Calculated properties

According to r²SCAN, a neutral aluminum interstitial in Al2 Ga6 N1 P7 in Cm, No. 8 (48-atom cell, from the pure elements) has a formation energy of 4.01 eV.